Computed values

According to DFT (r2SCAN), NiGaAs (space group F-43m, no. 216) has an E_hull of 117 meV atom⁻¹, a cohesive energy of 3.73 eV per atom, a DOS at the Fermi level of 0.31 per eV per atom, a bare Sommerfeld coefficient of 2.19 mJ/(mol K²) and a mass per unit volume of 7.37 g/cc.